compound; space group; functional; remark; net magnetic moment [μB/formula unit]
Cu6Cd5PdAl6S18; Cm; r²SCANh; -; 0.00
Al32Sb16P15N; I-4; HSEsol; -; 0.00
Tl2SiP2; Ibam; r²SCAN+rVV10; -; 0.00
1T-rhodium ditelluride; -; DFT (r2SCAN); -; 0.00
YFeSc2O6; Pna21; r²SCAN+U; -; 0.00
Gd2Ag2In; P4/mbm; DFT (PBEsol); another spin order may be lower; 14.57
CsCaCl3 (caesium calcium chloride); P63/mmc; DFT (r2SCAN); -; 0.00
Sr2NiMoO6 (strontium nickel molybdate); I4/m; r²SCAN+U; -; 0.00